DFT results

[r2SCAN+rVV10] YbOCl (R-3m, no. 166), at 300 K: lattice contribution to the thermal conductivity = 13 W/mK, k_L (no isotope scattering) = 13 W/mK, polycrystalline lattice thermal conductivity (100 nm grain size) = 7.9 W/mK, lattice thermal diffusivity = 6.7 mm²/s, C_V per unit volume = 1.96 MJ/(m³ K), heat-capacity-weighted mean anharmonic linewidth relative to frequency (%) = 0.98
[r2SCAN] CuLuO2 (R-3m, no. 166), at 300 K: lattice contribution to the thermal conductivity = 20 W/mK, k_L (no isotope scattering) = 20 W/mK, polycrystalline lattice thermal conductivity (100 nm grain size) = 9.0 W/mK, lattice thermal diffusivity = 8.6 mm²/s, C_V per unit volume = 2.33 MJ/(m³ K), heat-capacity-weighted mean anharmonic linewidth relative to frequency (%) = 1.5